| compound | space group | theory | migration barrier for interstitial H in all three directions, by HSE06 [eV] |
|---|---|---|---|
| thortveitite-type In₂Ge₂O₇ | C2/m | a search for hops corrected in HSE06 (with a learned potential, which alone relaxed some or all structures) | 0.617 |